When PbSbO2I [Cmcm] is calculated with MACE-MPA-0 (machine-learned potential), the conventional cell volume (Z = 4) is 456.1 Å³.
When ferroelectric LiNbO3 [R3c] is calculated with DFT-PBEsol, the unit cell volume (hexagonal axes) is 315.2 Å³, the number of formula units Z is 6 and the volume per atom is 10.51 Å³.
When ordered Si0.5Ge0.5 [R3m] is calculated with GFN1-xTB (tight binding), the unit cell volume (hexagonal axes, 24 atoms) is 553.7 Å³.
We ran DFT-PBEsol on Ti3In [I4/mmm] and found that its conventional cell volume is 139.7 Å³ and its number of formula units Z is 2.
We ran DFT-r2SCAN on Mg6Rh5 [Immm] and found that its unit cell volume (Z = 2) is 352.2 Å³.
We ran r2SCAN+rVV10 on Ba2Bi2O5 [P2_1/c] and found that its volume of the unit cell (18 atoms) is 329.4 Å³.
When cubic PbZrO3 [Pm-3m] is calculated with SevenNet-l3i5 (machine-learned potential), the unit-cell volume is 74.60 Å³, the number of formula units Z is 1 and the volume per atom is 14.92 Å³.
When H3B7O9 [R3] is calculated with DFT-PBE, the cell volume V (hexagonal axes, 57 atoms) is 1509 Å³.
We ran DFT-r2SCAN on MgNi3Si2 [P6/mmm] and found that its cell volume V (Z = 1) is 76.68 Å³ and its volume per atom is 12.78 Å³.
We ran DFT-HSE06 on YTlGeCl6 [P312] and found that its unit-cell volume (9 atoms) is 295.0 Å³.
When Ni2InGaO5 [P-1] is calculated with r2SCAN+U, the volume of the unit cell is 393.1 Å³ and the number of formula units Z is 4.
We ran HISS on BaMgAg [P4/nmm] and found that its conventional cell volume is 198.9 Å³, its number of formula units Z is 2 and its volume per atom is 33.16 Å³.
We ran CHGNet 0.3.0 (machine-learned potential) on In2Ga3AlAs6 [P3m1] and found that its unit cell volume (Z = 1) is 307.7 Å³.
When As2SeO6 [Ccce] is calculated with DFT-PBEsol, the unit cell volume is 412.8 Å³, the number of atoms in the cell is 36 and the volume per atom is 11.47 Å³.
We ran DFT-HSE06 on SrLa2Al2TiO9 [I4/mmm] and found that its unit cell volume is 667.8 Å³, its number of atoms in the cell is 60 and its volume per atom is 11.13 Å³.
We ran DFT-r2SCAN on Eu2Os2B2C [C2/m] and found that its unit cell volume is 231.8 Å³, its number of formula units Z is 2 and its volume per atom is 16.56 Å³.
When In2NAs [P3m1] is calculated with DFT-r2SCAN, the unit cell volume is 85.96 Å³ and the number of atoms in the cell is 4.
We ran DFT-r2SCAN on HT-TiPtGe [Pnma] and found that its cell volume is 186.8 Å³ and its number of atoms in the cell is 12.
When ordered BeGe0.5Si0.5N2 [Pmn2_1] is calculated with DFT-r2SCAN, the unit cell volume (16 atoms) is 139.7 Å³ and the volume per atom is 8.730 Å³.
When CoMnF6 [R-3] is calculated with DFT-r2SCAN, the unit cell volume (hexagonal axes) is 273.9 Å³ and the number of formula units Z is 3.
We ran DFT-r2SCAN on Sr3Tc4O12 [Im-3m] and found that its volume of the conventional unit cell is 476.5 Å³ and its number of atoms in the cell is 38.
When NaLi6V8B18F2 [P3m1] is calculated with DFT-r2SCAN, the cell volume V (Z = 1) is 335.6 Å³.
When Pb7Se5Te2 [R3m] is calculated with DFT-r2SCAN, the unit cell volume (hexagonal axes) is 1688 Å³ and the number of atoms in the cell is 42.
We ran PET-OMAD-S (machine-learned potential) on SrCaZnN2 [I4mm] and found that its unit-cell volume is 171.9 Å³, its number of atoms in the cell is 10 and its volume per atom is 17.19 Å³.